According to DFT (r2SCAN), VHfP (Pnma) has a principal EFG component V_zz at the Hf site of 4.45 ×10²¹ V/m², a hafnium electric field gradient (EFG) asymmetry parameter of 0.98, a size of the Hf NMR quadrupolar coupling C_Q of 363 MHz, a Hf NQR frequency ν_NQR (highest line) of 69.7 MHz, a principal EFG component V_zz at the V site of -2.93 ×10²¹ V/m² and a vanadium electric field gradient (EFG) asymmetry parameter of 0.06.
According to r2SCAN+U+rVV10, MnLi2Br5 (Cm) has an E above hull of 76 meV per atom and a mass density of 3.67 g/cm³.
At the DFT (r2SCAN) level, La2P4O13 (C2221) shows a ⟨q_Bader⟩(La) of 2.35 e, a ⟨q_Bader⟩(P) of 3.89 e and a ⟨q_Bader⟩(O) of -1.56 e.
According to r2SCAN+rVV10, orthorhombic PbZrO3 (001) with a cubic Ba3SnO (100) overlayer (remark: this method failed a lab check: work of separation) has a separation work of 1.15 J/m².